With PBE0, we obtain for NaCaBN₂ (#119) a unit cell volume (10 atoms) of 178.0 Å³.